{"formula": "Sc2I2Br", "sg": "C2/m", "xc": "r2SCAN+rVV10", "electron mass (along b) [m_e]": 1.2, "electron mass (at 14° from a) [m_e]": 2.3, "electron mass (at 14° from the normal to the ab plane) [m_e]": 2.9}
{"formula": "KNa(OH)2", "sg": "I4/mcm", "xc": "r2SCAN", "electron mass (in the ab plane) [m_e]": 0.47, "electron mass (along c) [m_e]": 0.49}
{"formula": "KNdGeS4", "sg": "P21", "xc": "r2SCAN+rVV10", "electron mass (along b) [m_e]": 0.60, "electron mass (at 2° from a) [m_e]": 1.4, "electron mass (at 2° from the normal to the ab plane) [m_e]": 16}
{"formula": "RbBaMoF6", "sg": "P-31c", "xc": "r2SCAN+U", "electron mass (in the ab plane) [m_e]": 0.59, "electron mass (along c) [m_e]": 0.51}
{"formula": "FePdF6", "sg": "R-3", "xc": "r2SCAN+U", "electron mass (in the ab plane) [m_e]": 1.8, "electron mass (along c) [m_e]": 1.6}
{"formula": "C12H12F4O8Zn", "sg": "P-1", "xc": "r2SCAN+rVV10", "electron mass (at 8° from a) [m_e]": 1.8, "electron mass (at 12° from [111]) [m_e]": 7.3, "electron mass (at 9° from [01−1]) [m_e]": 40}
{"formula": "K6Pd3Br4Cl8", "sg": "Amm2", "xc": "r2SCAN+rVV10", "electron mass (along c) [m_e]": 0.56, "electron mass (along b) [m_e]": 0.71, "electron mass (along a) [m_e]": 6.9}
{"formula": "NaErP4O12", "sg": "P21/c", "xc": "r2SCAN", "electron mass (at 3° from a) [m_e]": 0.52, "electron mass (along b) [m_e]": 0.54, "electron mass (at 3° from the normal to the ab plane) [m_e]": 0.55}
{"formula": "Na5MnS4", "sg": "Pmmn", "xc": "r2SCAN", "electron mass (along a) [m_e]": 1.9, "electron mass (along b) [m_e]": 3.5, "electron mass (along c) [m_e]": 9.4}
{"formula": "C18H24N2O4Pd", "sg": "P-1", "xc": "r2SCAN+rVV10", "electron mass (at 16° from the normal to the ac plane) [m_e]": 16, "electron mass (at 14° from [101]) [m_e]": 30, "electron mass (at 17° from [10−1]) [m_e]": 34}
{"formula": "KAlSn2F8", "sg": "P-1", "xc": "r2SCAN", "electron mass (at 16° from c) [m_e]": 0.68, "electron mass (at 23° from a) [m_e]": 1.4, "electron mass (at 8° from the normal to the ac plane) [m_e]": 2.1}
{"formula": "KIn5S8", "sg": "C2/m", "xc": "r2SCAN", "electron mass (at 21° from [101]) [m_e]": 0.25, "electron mass (across that direction) [m_e]": 0.19}
{"formula": "C10H12N2O2", "sg": "P-1", "xc": "r2SCAN+rVV10", "electron mass (at 19° from [1−10]) [m_e]": 3.4, "electron mass (at 8° from [101]) [m_e]": 11, "electron mass (at 32° from [11−1]) [m_e]": 16}
{"formula": "spodiosite-type Ca2(AsO4)Cl", "xc": "r2SCAN", "electron mass (along c) [m_e]": 0.49, "electron mass (along a) [m_e]": 0.51, "electron mass (along b) [m_e]": 0.55}
{"formula": "vanadium(V) chloride", "sg": "P-1", "xc": "r2SCAN+rVV10", "electron mass (at 21° from [111]) [m_e]": 7.7, "electron mass (at 8° from [1−1−1]) [m_e]": 13, "electron mass (at 27° from b) [m_e]": 25}
{"formula": "MgMoF6", "sg": "R-3", "xc": "r2SCAN+U", "electron mass (along c) [m_e]": 20}